Calculated properties

Compound, Functional, Remark, Work of separation per unit area [J/m^2]
tetragonal Pd₄Se(100)/palmierite-type Ba₃V₂O₈(01-12) stack, r2SCAN+rVV10, this method failed a lab check: work of separation, 0.83
Pm-3m TiIr3(100) on P-4m2 InGaAs2(001) [zincblende (100)], r2SCAN+rVV10, this method failed a lab check: work of separation, 3.00